Calculated properties

compound & symmetry & case & theory & remark & vacuum work function [eV] \\
\hline
tetragonal Hf$_2$CN (100) & I4$_1$/amd, No. 141 & - & r2SCAN meta-GGA & - & 2.56 \\
cubic Ag$_{16}$Ca$_6$N (100) & Im$\bar{3}$m, No. 229 & terminated by half a layer of Ag, with Ca$_4$Ag$_4$N beneath & r2SCAN meta-GGA & - & 3.52 \\
orthorhombic Ag$_2$Te$_3$ (010) & Immm, No. 71 & 13.0 Å thick film & HSE06 hybrid DFT & doubtful & 3.83 \\
NiAs-type titanium monoantimonide (0001) & - & terminated by half a layer of Sb, with Ti beneath & r2SCAN meta-GGA & - & 4.70 \\